DFT results

cubic PdZr3 [Pm-3n]
functional: PET-OMat-S (machine-learned potential)
formation energy: -0.30 eV per atom

trigonal Al2Ga3InP6 [P3m1]
functional: DFT-LDA
formation energy: -0.42 eV per atom

monoclinic CuLi3S8 [C2/m]
functional: DFT (r2SCAN)
formation energy: -0.55 eV per atom

tetragonal FePtTi2 [P4/mmm]
functional: DFT (PBEsol)
formation energy: -0.65 eV per atom

tetragonal Al16Fe3Zr4 [P4/mmm]
functional: DFT (r2SCAN)
formation energy: -0.38 eV per atom

triclinic Ga4In3Sn2 [P-1]
functional: DFT (r2SCAN)
formation energy: 0.10 eV per atom

orthorhombic Al9Rh4Sc11 [Cmmm]
functional: DFT (r2SCAN)
formation energy: -0.71 eV per atom

rhombohedral La6MoO12 [R-3]
functional: DFT-LDA
remark: doubtful: it includes the strain energy of another functional's geometry
formation energy: -3.49 eV per atom

L12 Cu3Pd
functional: DFT-LDA
formation energy: -0.09 eV per atom

TiNb3Ir4 [P4/mmm]
functional: DFT (r2SCAN)
formation energy: -0.69 eV per atom

Ca2Mg [P4/mmm]
functional: DFT (r2SCAN)
formation energy: -0.05 eV per atom

orthorhombic AlPdSm [Pnma]
functional: DFT (r2SCAN)
formation energy: -0.89 eV per atom

cubic LaRhTe [F-43m]
functional: vdW-DF3-opt1
formation energy: -1.12 eV per atom

orthorhombic NiScY2 [Pnma]
functional: revTPSS
formation energy: -0.19 eV per atom

Ti4NbN4 [I4/m]
functional: hybrid DFT (HSE06)
remark: doubtful: it includes the strain energy of another functional's geometry
formation energy: -1.64 eV per atom

tetragonal AlHg2NaO4 [P4_2/mcm]
functional: DFT (r2SCAN)
formation energy: -1.47 eV per atom